| crystal | symmetry | functional | result |
|---|---|---|---|
| alpha-As2Te3 | C2/m | r2SCAN+D3(BJ) | volume of the conventional unit cell (20 atoms) 580.0 Å³; volume per atom 29.00 Å³ |
| rhombohedral V2Mn3CoPb2 | R3m, rhombohedral | DFT-PBEsol | volume of the conventional unit cell (hexagonal axes, 24 atoms) 326.5 Å³ |
| orthorhombic Mg2Ni2Al | Immm, orthorhombic | DFT-r2SCAN | volume of the conventional unit cell 151.1 Å³; number of formula units Z 2 |
| In2GaSbAs2 | Imm2 | SevenNet-0 (machine-learned potential) | volume of the conventional unit cell (Z = 2) 356.4 Å³ |
| orthorhombic calcium imide | Pnma, orthorhombic | DFT-r2SCAN | volume of the conventional unit cell 136.7 Å³; number of formula units Z 4 |
| orthorhombic Rb2ZnI3Cl | Immm, orthorhombic | DFT (LDA) | volume of the conventional unit cell 481.1 Å³; number of atoms in the cell 14; volume per atom 34.36 Å³ |
| spinel trinickel tetraselenide | - | DFT-HSE06 | volume of the conventional unit cell (Z = 8) 961.8 Å³ |
| K2CN2 | C2/m | PBEsol+D3(BJ) | volume of the conventional unit cell 168.4 Å³; number of formula units Z 2; volume per atom 16.84 Å³ |
| tetragonal Cs2NiF5 | P4/mmm, tetragonal | r2SCAN+rVV10 | volume of the conventional unit cell (Z = 1) 161.7 Å³ |
| tetragonal Mg9Sb2AsN3 | P4/mmm, tetragonal | r2SCAN+rVV10 | volume of the conventional unit cell 236.7 Å³; number of formula units Z 1 |
| monoclinic LiTaMoO6 | P21/c, monoclinic | DFT (LDA) | volume of the conventional unit cell (36 atoms) 374.0 Å³ |
| hexagonal KAlSi | P63/mmc, hexagonal | DFT-r2SCAN | volume of the conventional unit cell (Z = 2) 169.6 Å³ |
| Sc2Te3 | C2/m | DFT-r2SCAN | volume of the conventional unit cell (20 atoms) 605.6 Å³; volume per atom 30.28 Å³ |
| hexagonal indium(III) arsenide | P63/mmc, hexagonal | DFT-PBEsol | volume of the conventional unit cell 91.77 Å³; number of formula units Z 2; volume per atom 22.94 Å³ |
| hexagonal cobalt diboride | P63/mmc, hexagonal | HSEsol | volume of the conventional unit cell 44.29 Å³; number of formula units Z 2 |
| trigonal GaAl2As3 | P3m1, trigonal | DFT-PBE | volume of the conventional unit cell (Z = 1) 142.3 Å³ |